{"compound": "Co2Si(001) [Pnma] on top of Gd2BiO2(101) [I4/mmm]", "method": "r2SCAN+rVV10", "interface separation energy [J m-2]": 1.75, "shortest nearest-neighbour distance across the interface [Å]": 1.78, "contact potential difference [eV]": 1.11}
{"compound": "Nb(110) [Im-3m] on top of Li(110) [Im-3m]", "method": "r2SCAN+rVV10", "interface separation energy [J m-2]": 1.89, "shortest nearest-neighbour distance across the interface [Å]": 2.80, "contact potential difference [eV]": 1.47}
{"compound": "NbN(100) [Fm-3m] on top of WB(112) [I4_1/amd], lattice match 2", "method": "r2SCAN+rVV10", "interface separation energy [J m-2]": 3.14, "shortest nearest-neighbour distance across the interface [Å]": 2.23, "contact potential difference [eV]": -1.71}
{"compound": "Ti(0001)/ZnWO4(010) stack", "method": "r2SCAN+rVV10", "remark": "this method failed its lab check", "work of interfacial separation per unit area [J m-2]": 3.35, "work of adhesion Wad (at most 2γ_metal) [J m-2]": 3.35, "Young's contact angle [°]": 67}
{"compound": "R-3m PdCoO2(0001) on Pnma PbBi2S4(001), fit 2", "method": "r2SCAN+rVV10", "remark": "this method failed a lab check: work of separation", "interface separation energy [J m-2]": 2.64}
{"compound": "NiAl(110) [Pm-3m] on top of ScSi(010) [Cmcm]", "method": "r2SCAN+rVV10", "interface separation energy [J m-2]": 2.43, "shortest nearest-neighbour distance across the interface [Å]": 2.52, "contact potential difference [eV]": 2.25}
{"compound": "BaZnF4(010) [Cmc2_1] on top of BaSnO3(110) [Pm-3m]", "method": "r2SCAN+rVV10", "interface separation energy [J m-2]": 0.952, "shortest nearest-neighbour distance across the interface [Å]": 2.55, "interfacial dipole energy [eV]": -0.755}
{"compound": "Ta2Si(101) [I4/mcm] on top of TiN(100) [Fm-3m]", "method": "r2SCAN+rVV10", "interface separation energy [J m-2]": 2.76, "shortest nearest-neighbour distance across the interface [Å]": 2.08, "contact potential difference [eV]": 1.22}
{"compound": "NaCl(110) [Fm-3m] on top of InI(111) [Cmcm]", "method": "r2SCAN+rVV10", "interface separation energy [J m-2]": 0.404, "shortest nearest-neighbour distance across the interface [Å]": 2.88, "interfacial dipole energy [eV]": -0.529}
{"compound": "RbHoS2(10-14) [R-3m] on top of WSe2(0001) [P6_3/mmc]", "method": "r2SCAN+rVV10", "interface separation energy [J m-2]": 0.326, "shortest nearest-neighbour distance across the interface [Å]": 3.49, "interfacial dipole energy [eV]": -0.308}
{"compound": "TaN(10-10) [P-62m] on top of TaO2(100) [P4_2/mnm]", "method": "r2SCAN+rVV10", "interface separation energy [J m-2]": 5.21, "shortest nearest-neighbour distance across the interface [Å]": 2.12, "contact potential difference [eV]": 0.43}
{"compound": "SrWO4(001) [I4_1/a] on top of AlP(100) [F-43m]", "method": "r2SCAN+rVV10", "interface separation energy [J m-2]": 1.55, "shortest nearest-neighbour distance across the interface [Å]": 1.84, "interfacial dipole energy [eV]": -1.50}
{"compound": "Sr2Ta2O7(010) [Cmcm] on top of CaMg2Bi2(0001) [P-3m1]", "method": "r2SCAN+rVV10", "interface separation energy [J m-2]": 0.97, "shortest nearest-neighbour distance across the interface [Å]": 2.02}
{"compound": "TiN(001) on Mo2N(100) (anti-anatase structure)", "method": "r2SCAN+rVV10", "work of interfacial separation per unit area [J m-2]": 3.82, "Young's contact angle [°]": 0, "interfacial separation [Å]": 2.13}
{"compound": "Mg2PN3(100) [Cmc2_1] on top of Zn2PN3(100) [Cmc2_1]", "method": "r2SCAN+rVV10", "interface separation energy [J m-2]": 3.36, "shortest nearest-neighbour distance across the interface [Å]": 2.02, "interfacial dipole energy [eV]": -1.87}
{"compound": "ZnGa2O4(111) [Fd-3m] on top of MgAl2O4(111) [Fd-3m], lattice match 3", "method": "r2SCAN+rVV10", "interface separation energy [J m-2]": 5.72, "shortest nearest-neighbour distance across the interface [Å]": 1.92, "interfacial dipole energy [eV]": 1.56}
{"compound": "GeSb2Te4(0001) [R-3m] on top of MoTe2(0001) [P6_3/mmc]", "method": "r2SCAN+rVV10", "interface separation energy [J m-2]": 0.286, "shortest nearest-neighbour distance across the interface [Å]": 3.80, "interfacial dipole energy [eV]": -0.0150}
{"compound": "NbSb2(001) [C2/m] on top of SrMg(110) [Pm-3m]", "method": "r2SCAN+rVV10", "interface separation energy [J m-2]": 2.18, "shortest nearest-neighbour distance across the interface [Å]": 2.87, "contact potential difference [eV]": 1.74}
{"compound": "R-3m Bi(0001) on Pm-3m LuMg(111)", "method": "r2SCAN+rVV10", "interface separation energy [J m-2]": 2.22, "shortest nearest-neighbour distance across the interface [Å]": 2.93, "contact potential difference [eV]": 1.18}
{"compound": "AlSb(110) [F-43m] on top of SrBi2O4(100) [C2/m]", "method": "r2SCAN+rVV10", "interface separation energy [J m-2]": 0.83, "shortest nearest-neighbour distance across the interface [Å]": 1.79, "interfacial dipole energy [eV]": 3.02}
{"compound": "Ni(111)/AlF3(01−12) stack", "method": "r2SCAN+rVV10", "remark": "this method failed a lab check: a work of adhesion's change between two substrates", "work of interfacial separation per unit area [J m-2]": 0.450, "work of adhesion Wad (at most 2γ_metal) [J m-2]": 0.452, "Young's contact angle [°]": 145}
{"compound": "Mo(100) [Im-3m] on top of WSi2(001) [I4/mmm], lattice match 2", "method": "r2SCAN+rVV10", "interface separation energy [J m-2]": 5.74, "shortest nearest-neighbour distance across the interface [Å]": 2.67, "contact potential difference [eV]": -0.690}
{"compound": "GaAs(110) [F-43m] on top of KTaO3(110) [Pm-3m]", "method": "r2SCAN+rVV10", "interface separation energy [J m-2]": 0.977, "shortest nearest-neighbour distance across the interface [Å]": 1.99, "interfacial dipole energy [eV]": 1.23}
{"compound": "Al(111) [Fm-3m] on top of PtAl(100) [P2_13], lattice match 4", "method": "r2SCAN+rVV10", "interface separation energy [J m-2]": 2.58, "shortest nearest-neighbour distance across the interface [Å]": 2.48, "contact potential difference [eV]": -0.393}
{"compound": "Cmc21 Y3GaO6(110) on Pnma TaVO5(100)", "method": "r2SCAN+rVV10", "interface separation energy [J m-2]": 1.44, "shortest nearest-neighbour distance across the interface [Å]": 1.93, "interfacial dipole energy [eV]": -2.24}
{"compound": "LaCu2(0001) [P6/mmm] on top of Al5C3N(0001) [P6_3/mmc]", "method": "r2SCAN+rVV10", "remark": "this method failed a lab check: work of separation", "interface separation energy [J m-2]": 1.49}
{"compound": "CeO2(110) [Fm-3m] on top of CdTe(110) [F-43m]", "method": "r2SCAN+rVV10", "interface separation energy [J m-2]": 0.438, "shortest nearest-neighbour distance across the interface [Å]": 2.23, "interfacial dipole energy [eV]": -1.54}
{"compound": "Sn(110) [I4_1/amd] on top of BaF2(110) [Fm-3m]", "method": "r2SCAN+rVV10", "remark": "this method failed a lab check: work of separation", "interface separation energy [J m-2]": 0.244}
{"compound": "PdCoO2(01-12) [R-3m] on top of BaPbO3(100) [Imma]", "method": "r2SCAN+rVV10", "remark": "this method failed a lab check: work of separation", "interface separation energy [J m-2]": 1.82}
{"compound": "BaTe3(001) [P-42_1m] on top of FeP2(101) [Pnnm]", "method": "r2SCAN+rVV10", "interface separation energy [J m-2]": 1.05, "shortest nearest-neighbour distance across the interface [Å]": 2.56, "interfacial dipole energy [eV]": 0.19}
{"compound": "CuGaTe2(110) [I-42d] on top of RbHoS2(10-14) [R-3m]", "method": "r2SCAN+rVV10", "interface separation energy [J m-2]": 0.45, "shortest nearest-neighbour distance across the interface [Å]": 2.25, "interfacial dipole energy [eV]": 1.24}
{"compound": "Fm-3m CsF(110) on R-3m RbErS2(10-14), fit 2", "method": "r2SCAN+rVV10", "interface separation energy [J m-2]": 0.493, "shortest nearest-neighbour distance across the interface [Å]": 2.17, "interfacial dipole energy [eV]": -1.90}